Calculated properties

At the r2SCAN+rVV10 level, TlCe4S8 (space group C2/m) shows a formation energy relative to the convex hull of 167 meV atom⁻¹, a cohesive energy (E_coh) of 5.22 eV atom⁻¹, a density of states at the Fermi level of 0.84 per eV per atom, a bare electronic specific heat coefficient γ of 25.9 mJ/(mol K²), a crystallographic density Dx of 4.10 g/cc and a DFT+SOC formation energy of -1.797 eV atom⁻¹.